Calculated properties

CdI2-type iron(II) bromide by vdW-DF -> unit-cell volume (3 atoms) 81.67 Å³, volume per atom 27.22 Å³
LaBeB3O7 [Pc] by DFT (PBEsol) -> unit cell volume 201.6 Å³, number of formula units Z 2, volume per atom 8.400 Å³
Li4Ge5O12 [P-1] by r2SCAN meta-GGA -> cell volume V (42 atoms) 415.4 Å³
Sr2Ag2Al [Immm] by r2SCAN meta-GGA -> cell volume V 271.6 Å³, number of formula units Z 2, volume per atom 27.16 Å³
Sn2SSe [P-4m2] by SevenNet-0 (machine-learned potential) (remark: doubtful: it relaxed to a cell whose proportions differ from the given one's by over 8%) -> cell volume 130.7 Å³, number of atoms in the cell 4
CdZnTe2 [R3m] by DFT (PBEsol) -> unit cell volume (hexagonal axes) 372.8 Å³, number of formula units Z 3
AlBNAs [Pmm2] by PET-OMat-S (machine-learned potential) -> cell volume V 49.99 Å³, number of formula units Z 1
boron nitride [F-43m] by DFT (PBE) -> cell volume (8 atoms) 47.56 Å³
Ag14ZnSn [Amm2] by r2SCAN meta-GGA -> unit cell volume 560.3 Å³, number of atoms in the cell 32
ThNi5 [P6/mmm] by r2SCAN meta-GGA -> cell volume V 82.32 Å³, number of atoms in the cell 6
SnPSe [Immm] by DFT (PBEsol) -> unit-cell volume 289.4 Å³, number of atoms in the cell 12
Cu2BiBSe4 [Ama2] by PET-OMat-S (machine-learned potential) -> volume of the unit cell 721.7 Å³, number of atoms in the cell 32